K2SiAs2 (Ibam); r2SCAN+rVV10; net magnetic moment: 0.00 μB/formula unit
GaGeCO6 (P-1); r2SCAN+rVV10; total magnetic moment: 0.00 μB/formula unit